compound  symmetry  functional  heat capacity C$_v$ at 50 K [J/(mol K)]  heat capacity C$_v$ at 100 K [J/(mol K)]  heat capacity C$_v$ at 200 K [J/(mol K)]  heat capacity C$_v$ at 298 K [J/(mol K)]  heat capacity C$_v$ at 600 K [J/(mol K)]  heat capacity C$_v$ at 1000 K [J/(mol K)]  observed
ordered In$_{0.2}$Ga$_{0.8}$Sb  R3m, no. 160  r²SCAN+rVV10  19.2  35.0  45.0  47.6  49.4  49.6  -
Cu2SiTe3  Cc  r²SCAN+rVV10  57.0  101.4  132.0  141.0  147.6  148.8  -
IrGe  Pnma  r2SCAN  16.2  33.2  44.4  47.2  49.2  49.6  -
cesium tetrafluoroborate (CsBF$_4$)  Pnma, no. 62  r2SCAN  52.2  71.4  93.6  109.2  133.2  142.8  -
BaN$_3$Cl  P2$_1$/m, no. 11  r2SCAN  31.5  64.5  86.5  95.5  109.0  116.5  -
Rb2ScSi4O10F  I4/m  r2SCAN  65  140  245  306  392  427  -
sodium orthogermanate (Na$_4$GeO$_4$)  P-1, no. 2  r2SCAN  27.9  87.3  153.9  182.7  211.5  219.6  -
β-potassium sulfate (K2SO4)  -  r2SCAN  42.0  79.1  107.8  126.0  154.7  165.9  heat capacity 132 J/(mol K) (293 K)
AlAuTe  C2/m, no. 12  r²SCAN+rVV10  30.9  50.1  65.4  69.9  73.5  74.4  -
2H-AgInO2  P63/mmc  r2SCAN  23.6  42.4  68.8  82.0  94.4  98.0  -
SmBi2O4Cl  P4/mmm  r2SCAN  48.0  94.4  147.2  171.2  191.2  196.8  -
AlF3  Cmcm  r2SCAN  6.8  25.2  56.0  73.6  91.6  96.8  AlF3 (R-3c): heat capacity 75.122 J/(mol K) (298.15 K)
dysprosium arsenide (DyAs)  Fm-3m, no. 225  r2SCAN  18.0  36.4  45.8  48.0  49.4  49.8  -
monoclinic MnSb$_2$S$_4$  -  r²SCAN+rVV10  53.2  107.8  150.5  163.1  171.5  173.6  -
Ba2InGaS5  Cmc21  r²SCAN+rVV10  71.1  137.7  192.6  208.8  220.5  223.2  -
GaNiNb  F-43m, no. 216  r2SCAN  11.1  38.4  62.1  68.7  73.2  74.1  -